With PET-OMat-S (machine-learned potential), we obtain for Hf3Bi (P63/mmc) a unit cell volume (Z = 2) of 182.5 Å³. With r2SCAN+rVV10, we obtain for C9H6EuN3O7 (P-1) a unit cell volume (Z = 2) of 538.2 Å³. With PBEsol, we obtain for ordered Cd₀.₇₅Zn₀.₂₅S (P-43m) a volume of the conventional unit cell of 185.6 Å³, a number of atoms in the cell of 8 and a volume per atom of 23.21 Å³. With r2SCAN+U+rVV10, we obtain for KMoReO₇ (Cmc2₁) a conventional cell volume of 586.4 Å³, a number of formula units Z of 4 and a volume per atom of 14.66 Å³. Calculations on Cs4GaB3Se12 (P1) with SevenNet-0 (machine-learned potential) yield a volume of the conventional unit cell (20 atoms) of 646.6 Å³. Calculations on Ti₂PtPdSi₂ (Pmn2₁) with PBE yield a unit cell volume of 179.4 Å³, a number of formula units Z of 2 and a volume per atom of 14.95 Å³. Calculations on Ag₂Ni₃Sn₂ (C2/m) with PET-OMat-S (machine-learned potential) yield a unit cell volume of 245.0 Å³, a number of atoms in the cell of 14 and a volume per atom of 17.50 Å³. Calculations on RaCoN₃ (C2/m) with r2SCAN yield a unit cell volume of 395.3 Å³ and a number of formula units Z of 4.